DFT results

r²SCAN gives orthorhombic SrCu2GaAl2 in Cmcm a unit cell volume of 435.6 Å³ and a number of atoms in the cell of 24.
r2SCAN+rVV10 gives 2H-SiGe a unit-cell volume of 85.09 Å³ and a number of atoms in the cell of 4.
PET-OMAD-S (machine-learned potential) predicts that orthorhombic Cs2SnBr2ClI3 in Fmm2 has a unit cell volume (Z = 4) of 1402 Å³.
GGA-PBEsol gives orthorhombic NbTaGe2 in Pmm2 a conventional cell volume of 66.28 Å³, a number of formula units Z of 1 and a volume per atom of 16.57 Å³.
r²SCAN predicts that rhombohedral BaTiO3 in R3m has a volume of the conventional unit cell (hexagonal axes) of 195.4 Å³ and a number of atoms in the cell of 15.
r²SCAN predicts that Ba2Cu in C2/m has a unit cell volume (Z = 4) of 520.6 Å³ and a volume per atom of 43.38 Å³.
r2SCAN+rVV10 predicts that rhombohedral Cs2Sn2Se2S3 in R3 has a conventional cell volume (hexagonal axes) of 1898 Å³ and a number of atoms in the cell of 54.
HSE gives tetragonal Ta3W2Cu in P4/mmm a cell volume of 97.95 Å³ and a number of atoms in the cell of 6.
BEEF-vdW gives B2 LaAg a unit cell volume (Z = 1) of 57.45 Å³ and a volume per atom of 28.73 Å³.
r²SCAN predicts that hexagonal Zr4BiSbP2 in P-6m2 has a cell volume V of 173.2 Å³ and a number of atoms in the cell of 8.
r2SCAN+rVV10 predicts that InSbTe3 in P21/m has a volume of the conventional unit cell (Z = 2) of 323.3 Å³.
r²SCAN gives orthorhombic Ga3BP3As in Amm2 a unit cell volume of 296.6 Å³, a number of atoms in the cell of 16 and a volume per atom of 18.54 Å³.
GGA-PBE predicts that tetragonal ZrGeTe in P4/nmm has a unit cell volume of 132.1 Å³ and a number of formula units Z of 2.
DFT-LDA gives BaSn3Te4 in Pm-3m a unit cell volume of 267.2 Å³, a number of formula units Z of 1 and a volume per atom of 33.40 Å³.
r2SCAN+rVV10 predicts that rhombohedral Sn2Se3 in R-3m has a unit cell volume (hexagonal axes, 30 atoms) of 807.8 Å³.
DFT-LDA gives L12 Cu3Al in Pm-3m a unit-cell volume (Z = 1) of 46.31 Å³.